Simulation summary

r2SCAN gives ScAg2 in I4/mmm a Tc (μ* = 0.10) of 0.00 K and a Tc (μ* = 0.16) of 0.00 K.